At the r2SCAN+DMFT at 600 K with a fixed double counting level, the Ta-Mn compound TaMn (space group P4/nmm, tetragonal) shows a magnetic ions' share of the states at the poorer edge of the gap by DMFT, taken as 0 if there is no gap or a wide band sets it of 0.00 % and an electronic heat capacity coefficient by DMFT of 10.4 mJ/(mol K²). At the r2SCAN+DMFT at 600 K with a fixed double counting level, Ti2Pd2In (space group P4/mbm) (double counting: fixed, bands: r2scan, kelvin: 600) shows a magnetic ions' share of the states at the poorer edge of the gap by DMFT, taken as 0 if there is no gap or a wide band sets it of 0.00 % and an electronic heat capacity coefficient by DMFT of 12.5 mJ/(mol K²). According to PBEsol+DMFT at 600 K with a fixed double counting, iron selenide (Fe3Se8) (space group R-3, rhombohedral) has a magnetic ions' share of the states at the poorer edge of the gap by DMFT, taken as 0 if there is no gap or a wide band sets it of 0.00 % and an electronic heat capacity coefficient by DMFT of 49.2 mJ/(mol K²). According to r2SCAN+DMFT at 600 K with a fixed double counting, the Y-Co-Ru compound Y3Co3Ru (space group Cmcm, orthorhombic) has a magnetic ions' share of the states at the poorer edge of the gap by DMFT, taken as 0 if there is no gap or a wide band sets it of 0.00 % and an electronic heat capacity coefficient by DMFT of 24.71 mJ/(mol K²).